First-principles data

Tb2SiCl2 (P-3m1), Tb vacancy, in the growth that favours it most
functional: r2SCAN+rVV10 with HSE06 band edges
E$_{f}$(q = +3, E$_{F}$ = E$_{VBM}$): 3.47 eV
E$_{f}$(q = +2, E$_{F}$ = E$_{VBM}$): 3.50 eV
E$_{f}$(q = +1, E$_{F}$ = E$_{VBM}$): 3.66 eV
E$_{f}$(q = 0, E$_{F}$ = E$_{VBM}$): 3.84 eV

monoclinic terbium tantalate (C2/c, no. 15), N-for-O substitution, site 8f at 0.24 0.47 0.21, in the growth that favours it most
functional: r2SCAN with HSE06 band edges
E$_{f}$(q = +3, E$_{F}$ = E$_{VBM}$): -2.05 eV
E$_{f}$(q = +2, E$_{F}$ = E$_{VBM}$): -1.12 eV
E$_{f}$(q = 0, E$_{F}$ = E$_{VBM}$): 2.35 eV
E$_{f}$(q = -1, E$_{F}$ = E$_{VBM}$): 4.24 eV

SnCa$_{6}$O$_{8}$ (Fm-3m), chlorine at the oxygen position, Wyckoff position 24e (0.22, 0, 0), at the chemical potential limit most favorable to the defect
functional: r2SCAN with HSE06 band edges
remark: further charges may be stable
E$_{f}$(q = +1, E$_{F}$ = E$_{VBM}$): -1.77 eV
E$_{f}$(q = 0, E$_{F}$ = E$_{VBM}$): 2.10 eV
E$_{f}$(q = -1, E$_{F}$ = E$_{VBM}$): 5.83 eV

orthorhombic Mo$_{3}$Al$_{2}$O$_{12}$, interstitial hydrogen, in the growth regime where the defect forms most readily
functional: r2SCAN with HSE06 band edges
E$_{f}$(q = +1, E$_{F}$ = E$_{VBM}$): -2.22 eV
E$_{f}$(q = 0, E$_{F}$ = E$_{VBM}$): 1.63 eV
E$_{f}$(q = -1, E$_{F}$ = E$_{VBM}$): 6.41 eV

ilmenite-type SnCaO$_{3}$, calcium vacancy, in the growth regime where the defect forms most readily
functional: r2SCAN with HSE06 band edges
E$_{f}$(q = +2, E$_{F}$ = E$_{VBM}$): 2.30 eV
E$_{f}$(q = +1, E$_{F}$ = E$_{VBM}$): 3.15 eV
E$_{f}$(q = -1, E$_{F}$ = E$_{VBM}$): 5.55 eV
E$_{f}$(q = -2, E$_{F}$ = E$_{VBM}$): 7.41 eV

Ta$_{2}$Sr$_{4}$O$_{9}$ (P6$_{3}$/m), antisite tantalum on the strontium sublattice, 2b position, fractional coordinates 0, 0, 0, optimal growth conditions for forming the defect
functional: r2SCAN with HSE06 band edges
remark: From another starting structure this defect rearranged the whole cell, so a lower form exists, its energies are upper limits, and its levels may be wrong
E$_{f}$(q = +3, E$_{F}$ = E$_{VBM}$): -9.56 eV
E$_{f}$(q = +2, E$_{F}$ = E$_{VBM}$): -5.35 eV
E$_{f}$(q = 0, E$_{F}$ = E$_{VBM}$): 4.01 eV
E$_{f}$(q = -1, E$_{F}$ = E$_{VBM}$): 8.99 eV
E$_{f}$(q = -2, E$_{F}$ = E$_{VBM}$): 14.65 eV

Cd$_{3}$SiO$_{5}$ (P4/nmm), oxygen vacancy, Wyckoff 2c, x = 0.25, y = 0.25, z = 0.89, in the chemical potential limit that most favors the defect
functional: r2SCAN with HSE06 band edges
remark: further charges may be stable
E$_{f}$(q = +2, E$_{F}$ = E$_{VBM}$): -3.56 eV
E$_{f}$(q = +1, E$_{F}$ = E$_{VBM}$): -1.64 eV
E$_{f}$(q = 0, E$_{F}$ = E$_{VBM}$): 0.34 eV

CsCa(N$_{3}$)$_{3}$·H$_{2}$O (P-1), nitrogen vacancy, 2i site, fractional coordinates 0.04, 0.82, 0.45, in equilibrium with the competing phases the host would decompose into
functional: r2SCAN with HSE06 band edges
E$_{f}$(q = +1, E$_{F}$ = E$_{VBM}$): -2.92 eV
E$_{f}$(q = 0, E$_{F}$ = E$_{VBM}$): 0.57 eV
E$_{f}$(q = -1, E$_{F}$ = E$_{VBM}$): 5.10 eV
E$_{f}$(q = -2, E$_{F}$ = E$_{VBM}$): 10.31 eV
E$_{f}$(q = -3, E$_{F}$ = E$_{VBM}$): 16.33 eV